Computed values

1. Fe3Ga in No. 139: r2SCAN meta-GGA (remark: doubtful: it relaxed to a cell whose proportions differ from the given one's by over 8%) volume of the unit cell 97.10 Å³, number of atoms in the cell 8
2. La5InTe4 in I4/m: GGA-PBEsol volume of the unit cell (20 atoms) 658.6 Å³
3. Co2Si3 in No. 164: HSE06 hybrid DFT volume of the unit cell 56.95 Å³, number of atoms in the cell 5
4. CuHf4P2Pd in No. 6: r2SCAN meta-GGA volume of the unit cell 136.3 Å³, number of atoms in the cell 8, volume per atom 17.04 Å³